Simulation summary

Task: estimate the r2SCAN result for ZrMn<sub>2</sub> (space group P6<sub>3</sub>/mmc, No. 194).
Answer: conventional cell volume (12 atoms) 199.8 Å³ and volume per atom 16.65 Å³

Task: estimate the r2SCAN result for Hf<sub>2</sub>MnCo (space group Fm-3m, No. 225).
Answer: unit cell volume 248.6 Å³ and number of formula units Z 4

Task: estimate the optB88-vdW result for Sr<sub>2</sub>TeBrCl (space group P3m1, No. 156).
Answer: unit cell volume 169.5 Å³ and number of atoms in the cell 5

Q: What does r2SCAN give for ZnTl<sub>2</sub>SnAs<sub>4</sub> (space group I-42m, No. 121)?
A: The unit cell volume is 445.9 Å³ and the number of atoms in the cell is 16.

Task: estimate the r2SCAN+rVV10 result for CsAu<sub>3</sub>S<sub>2</sub> (space group P-3m1, No. 164).
Answer: cell volume 167.0 Å³, number of formula units Z 1 and volume per atom 27.83 Å³

Task: estimate the rVV10 result for HfZr<sub>2</sub>Al (space group P4/mmm, No. 123).
Answer: conventional cell volume 84.18 Å³ and number of formula units Z 1

Q: What does r2SCAN give for AgCuGeF6 (space group P-31c)?
A: The unit cell volume (Z = 2) is 249.1 Å³.

Q: What does PBEsol give for Pb<sub>3</sub>SnS<sub>2</sub>Se<sub>2</sub> (space group P4/mmm, No. 123)?
A: The conventional cell volume is 212.4 Å³, the number of atoms in the cell is 8 and the volume per atom is 26.55 Å³.

Task: estimate the PBEsol result for Ag<sub>2</sub>Al<sub>2</sub>S<sub>3</sub>Se (space group C2, No. 5).
Answer: cell volume V 343.3 Å³ and number of formula units Z 2

Task: estimate the SG4 result for Ca2PdIn (space group Cmmm).
Answer: unit cell volume 193.9 Å³ and number of atoms in the cell 8

Q: What does SG4 give for MgZn<sub>4</sub>S<sub>2</sub>Se<sub>3</sub> (space group R3m, No. 160)?
A: The unit-cell volume (hexagonal axes) is 652.5 Å³, the number of formula units Z is 3 and the volume per atom is 21.75 Å³.

Q: What does r2SCAN+rVV10 give for Tl<sub>2</sub>CuTaSe<sub>4</sub> (space group Fddd, No. 70)?
A: The unit-cell volume (64 atoms) is 1788 Å³.